Calculated properties

compound, symmetry, case, functional, result
Cs3RbCl4, Cmmm, -, r2SCAN+rVV10, heat capacity at constant volume (50 K) 124.0 J/(mol K); heat capacity at constant volume (100 K) 173.6 J/(mol K); heat capacity at constant volume (200 K) 192.0 J/(mol K); heat capacity at constant volume (298 K) 196.0 J/(mol K); heat capacity at constant volume (600 K) 198.4 J/(mol K); heat capacity at constant volume (1000 K) 199.2 J/(mol K)
Mn₂AlO₆, -, "(10-10)-oriented slab, about 8 Å thick, orientation given in the ordered crystal's axes, with zinc in place of the outermost manganese", PBEsol+DMFT, electronic specific-heat coefficient γ 50.652 mJ/(mol K²)
Sc₄SeS₃, #194, -, r2SCAN meta-GGA, convex hull distance ΔE_hull 12 meV atom⁻¹; cohesive energy 5.50 eV per atom; DOS(EF) 0.42 per eV per atom; band-structure Sommerfeld coefficient γ_band 7.92 mJ/(mol K²); mass density 4.02 g/cm³
Zr₅As₂Te₄, #12, -, "r2SCAN+rVV10, harmonic", band-edge frequency ratio f_upper/f_lower of the first phononic bandgap calculated with r2SCAN (1 if no gap exists) 1.14; r2SCAN zero-point vibrational energy 26.9 meV atom⁻¹; r2SCAN phonon entropy Sph(298 K) 408 J/(mol K)
Rb2Cd2(SO4)3, P213, -, r2SCAN meta-GGA, lattice vibrational entropy at 50 K 80 J/(mol K); lattice vibrational entropy at 100 K 192 J/(mol K); lattice vibrational entropy at 200 K 355 J/(mol K); lattice vibrational entropy at 298 K 477 J/(mol K); lattice vibrational entropy at 600 K 737 J/(mol K); lattice vibrational entropy at 1000 K 960 J/(mol K)
Mg2TaAlB8, P6/mmm, -, "r2SCAN, harmonic, at constant volume", "constant-volume heat capacity at 298 K (r2SCAN, harmonic approximation) 186 J/(mol K)"
MgZr₂Sn, #123, -, DFT (PBEsol), lowest optical-branch frequency at the BZ center (negative for an imaginary mode) 134.6 cm⁻¹; average linear thermal expansion coefficient at 300 K 10.13 10⁻⁶/K; Grüneisen γ(300 K) 1.499; isobaric heat capacity at 300 K 97.88 J/(mol K); S_298.15 138.60 J/(mol K)
Hf2PtZn, Amm2, -, r2SCAN meta-GGA, convex hull distance ΔE_hull 50 meV atom⁻¹; cohesive energy 5.65 eV per atom; DOS(EF) 0.71 per eV per atom; band-structure Sommerfeld coefficient γ_band 6.68 mJ/(mol K²); mass density 13.94 g/cm³; energy of formation including the spin-orbit interaction -0.688 eV per atom
SnTi₂CGe₂, #119, -, PBEsol+DMFT, electronic specific-heat coefficient γ 7.464 mJ/(mol K²)
NbSnPt₂S₈, #10, -, PBEsol+DMFT, electronic specific-heat coefficient γ 10.14 mJ/(mol K²)
La3Au3Al, C2/m, -, r2SCAN meta-GGA, convex hull distance ΔE_hull 49 meV atom⁻¹; cohesive energy 4.48 eV per atom; DOS(EF) 0.83 per eV per atom; band-structure Sommerfeld coefficient γ_band 13.72 mJ/(mol K²); mass density 9.41 g/cm³; energy of formation including the spin-orbit interaction -0.847 eV per atom
Sc₃Ti₂NbN₆, #12, -, r2SCAN meta-GGA, convex hull distance ΔE_hull 47 meV atom⁻¹; cohesive energy 6.67 eV per atom; DOS(EF) 0.34 per eV per atom; band-structure Sommerfeld coefficient γ_band 9.7 mJ/(mol K²); mass density 5.37 g/cm³